Calculated properties

* ZrTa2Mn3 in P4/mmm: r²SCAN resistivity × MFP, worst axis 14.6 ×10⁻¹⁶ Ω m², transport spin polarization -1 %
* Mg2Ir3Sn in P-3m1: r²SCAN resistivity × MFP, worst axis 17.7 ×10⁻¹⁶ Ω m²
* ZrTi5Fe6 in Cmmm: r²SCAN resistivity × MFP, worst axis 28.2 ×10⁻¹⁶ Ω m²
* Y2Sc2C in P-3m1: r²SCAN resistivity × MFP, worst axis 169 ×10⁻¹⁶ Ω m²
* ScRh2Ge2 in I4/mmm: r²SCAN resistivity × MFP, worst axis 20.1 ×10⁻¹⁶ Ω m²
* Ti4VH10 in I4/m: r²SCAN resistivity × MFP, worst axis 18.7 ×10⁻¹⁶ Ω m², transport spin polarization -18 %
* La2Rh3AgAs4 in P-4m2: r²SCAN resistivity × MFP, worst axis 39.1 ×10⁻¹⁶ Ω m²
* HfRhIrCu in Pmmm: r²SCAN resistivity × MFP, worst axis 18.5 ×10⁻¹⁶ Ω m²
* Au5GaAl in Imma: r²SCAN resistivity × MFP, worst axis 13.8 ×10⁻¹⁶ Ω m²
* silver tin diselenide in P4/mmm: r²SCAN resistivity × MFP, worst axis 16.1 ×10⁻¹⁶ Ω m²
* Y2GaSnGe in Pmmn: r²SCAN resistivity × MFP, worst axis 44.9 ×10⁻¹⁶ Ω m²
* Mo2P3 in P-6m2: r²SCAN resistivity × MFP, worst axis 228 ×10⁻¹⁶ Ω m²